First-principles data

r2SCAN meta-GGA predicts that tetragonal Sc4In (I4/m) has a site-projected magnetic moment of Sc of 0.43 Bohr magnetons and a site-projected magnetic moment of In of -0.04 Bohr magnetons.
PBEsol+DMFT at 600 K with a fixed double counting, paramagnetic predicts that hexagonal dicobalt germanide (P63/mmc) (double counting: fixed, bands: pbesol, kelvin: 600) has a paramagnetic DMFT band gap of 0.0 eV, a DMFT mass enhancement of 1.72, a γ_DMFT per f.u. of 15.2 mJ/(mol K²), a largest persistent on-site moment along one axis in the paramagnetic DMFT solution of 0.50 Bohr magnetons and a max. local √⟨m_z²⟩ (DMFT) of 1.49 Bohr magnetons. Experimentally, Co2Ge (hexagonal, P63/mmc) has a band gap of 0 eV (metallic, no gap).
r2SCAN meta-GGA predicts that tetragonal Sr2Pd3PtGe4 (P-4m2) (remark: metallic, and in good metals electrons carry most of the heat) has a Pugh's ratio B/G of 2.98, a speed of sound (longitudinal) of 4.09 km/s, a shear wave velocity of 1.97 km/s, an average speed of sound of 2.22 km/s, a Debye temperature of 244 K and a minimum phonon thermal conductivity of 0.61 W/(m K).
r2SCAN meta-GGA gives monoclinic Co3Ni2Ir2 (C2/m) a 3d orbital population per Co atom (occupied states) of 7.7, a Co 3d-band center vs. EF (occupied states) of -2.94 eV, a 3d orbital population per Ni atom (occupied states) of 8.8, a Ni 3d-band center vs. EF (occupied states) of -2.26 eV, a 5d orbital population per Ir atom (occupied states) of 8.1 and an Ir 5d-band center vs. EF (occupied states) of -3.54 eV.
DSH predicts that beta-yttrium disilicate has a calculated band gap Eg of 8.5 eV.
r2SCAN meta-GGA gives orthorhombic La2Ni8RhAl (Cmmm) a La 5d partial density of states at the Fermi level per eV per La atom of 0.33, a La 4f partial density of states at the Fermi level per eV per La atom of 0.046, a Ni 3d partial density of states at the Fermi level per eV per Ni atom of 0.70, a Rh 4d partial density of states at the Fermi level per eV per Rh atom of 0.82 and an Al 3p partial density of states at the Fermi level per eV per Al atom of 0.33.
r2SCAN meta-GGA gives hexagonal Bi3SiO7 (P63) (remark: the magnetic order is undecided) a maximum local moment m_max of 0.15 Bohr magnetons, a magnetization of 0.08 T and an absolute spin polarisation at the Fermi level of 71 %.
r2SCAN meta-GGA gives orthorhombic Y5Sn13 (Immm) a reflectance at 450 nm of 61 %, a reflectance at 550 nm of 63 %, a reflectance at 633 nm of 66 % and a reflectance at 650 nm of 67 %.